Simulation summary

PBEsol run on Ti₃Ni₂₀P₆ (titanium nickel phosphide) (#225) finished: lowest plasma frequency of any direction = 1.53 eV, highest plasma frequency of any direction = 1.53 eV, root-mean-square Fermi velocity = 1.13 10⁵ m/s, resistivity times mean free path = 26.9 10⁻¹⁶ Ω m², resistivity times mean free path, along the best axis = 26.9 10⁻¹⁶ Ω m², resistivity times mean free path, along the worst axis = 26.9 10⁻¹⁶ Ω m²